Computed values

## Ta₂ON₂ (Pmn2₁)
r²SCAN results
volume of the unit cell: 114.8 Å³
number of atoms in the cell: 10
volume per atom: 11.48 Å³

## CaY₂H₄O₂ (Imm2)
r2SCANh results
volume of the conventional unit cell: 225.5 Å³
number of atoms in the cell: 18

## ordered CaRu₂BSn₀.₅Si₁.₅ (I4mm)
HSE results
volume of the conventional unit cell (24 atoms): 375.6 Å³

## Na3InP2O8 (C2/m)
r²SCAN results
volume of the conventional unit cell: 331.4 Å³
number of atoms in the cell: 28

## ordered LaTa₀.₅Nb₁.₅Ru₃ (I4mm)
HSE03 results
conventional cell volume (24 atoms): 431.4 Å³

## Nd₂NiSi₃ (P-6m2)
GGA-PBEsol results
cell volume V: 113.7 Å³
number of atoms in the cell: 6

## K₂PbCuF₈ (P-1)
r²SCAN results
unit-cell volume (Z = 1): 205.0 Å³

## D019 Ti₃Sn
MACE-MPA-0 (machine-learned potential) results
unit-cell volume: 143.4 Å³
number of atoms in the cell: 8

## Ir₄ZnGa₃ (R-3m)
r²SCAN results
cell volume (hexagonal axes): 328.9 Å³
number of formula units Z: 3

## Sc4IrAu (P4/mmm)
r²SCAN results
remark: doubtful
unit cell volume (6 atoms): 125.2 Å³

## ZrAu (P4/mmm)
r²SCAN results
unit-cell volume (Z = 1): 39.10 Å³
volume per atom: 19.55 Å³

## HfTi3 (P-6m2)
r²SCAN results
volume of the conventional unit cell: 74.50 Å³
number of formula units Z: 1

## W₂FeAl₂Si₄ (I4/mmm)
r²SCAN results
cell volume V: 239.4 Å³
number of formula units Z: 2
volume per atom: 13.30 Å³

## GeSiSb2 (R3m)
rev-vdW-DF2 results
unit cell volume (hexagonal axes): 390.4 Å³
number of formula units Z: 3
volume per atom: 32.54 Å³

## K₂MnS₂ (Ibam)
r²SCAN results
unit cell volume (20 atoms): 533.8 Å³
volume per atom: 26.69 Å³

## NbWB₂ (Pmc2₁)
HISS results
unit cell volume (8 atoms): 85.04 Å³

## AlInS₂ (R-3m)
PET-MAD-S 1.6 (machine-learned potential) results
conventional cell volume (hexagonal axes): 243.0 Å³
number of formula units Z: 3

## HgHf₃Te₆ (R3m)
r2SCAN+rVV10 results
unit-cell volume (hexagonal axes): 934.8 Å³
number of formula units Z: 3

## Ra₂LaAsO₆ (Fm-3m)
GGA-PBEsol results
cell volume: 603.2 Å³
number of formula units Z: 4

## Heusler TiCo2Al (Fm-3m)
EAM (force field) results
volume of the unit cell (16 atoms): 221.0 Å³

## RbBe₂BO₃F₂ (R32)
PET-MAD-S 1.6 (machine-learned potential) results
conventional cell volume (hexagonal axes, Z = 3): 337.7 Å³

## Cd₃S₂Se (R3)
r²SCAN results
cell volume (hexagonal axes, 36 atoms): 956.8 Å³

## huntite CaMg₃(CO₃)₄
r²SCAN results
unit cell volume (hexagonal axes, Z = 3): 608.4 Å³

## Ca₂SeF₂ (Fmmm)
PET-MAD-S 1.6+D3(BJ) (machine-learned potential) results
cell volume: 347.5 Å³
number of formula units Z: 4

## Li₂TlAsS₄ (I-42m)
GGA-PBEsol results
unit-cell volume: 346.5 Å³
number of formula units Z: 2

## TiB3 (C2/m)
PET-OMat-S (machine-learned potential) results
unit cell volume: 135.5 Å³
number of atoms in the cell: 16

## InSbO₂ (P6₃/mmc)
rev-vdW-DF2 results
volume of the unit cell (Z = 2): 130.4 Å³
volume per atom: 16.30 Å³

## K₂SCl₄ (I4/mmm)
r2SCAN+rVV10 results
unit-cell volume (14 atoms): 393.8 Å³
volume per atom: 28.13 Å³

## ZrNb3Ir6 (P21/m)
r²SCAN results
cell volume (20 atoms): 316.0 Å³
volume per atom: 15.80 Å³

## Na2Fe2Ge2N (C2/m)
r²SCAN results
volume of the conventional unit cell (14 atoms): 230.7 Å³

## Sc3GaN4 (Cmmm)
PET-OMAD-S (machine-learned potential) results
cell volume: 171.9 Å³
number of formula units Z: 2
volume per atom: 10.74 Å³

## GeRu₂O₅ (Pmn2₁)
r²SCAN results
cell volume (80 atoms): 817.6 Å³
volume per atom: 10.22 Å³